Calculated properties

formula, symmetry, method, result
BaMgPt₂Ga₂, C2/m, DFT-PBEsol, unit-cell volume 253.7 Å³; number of formula units Z 2
Zn₂SSe, Cm, Stillinger-Weber (force field), unit-cell volume (16 atoms) 343.0 Å³
Mg₃Hf₄Co₄Cu₃Sb₇, R3, DFT-r2SCAN, unit-cell volume (hexagonal axes) 1183 Å³; number of formula units Z 3
HgCo₃O₆, C2/m, r²SCAN+U, unit-cell volume (Z = 2) 228.0 Å³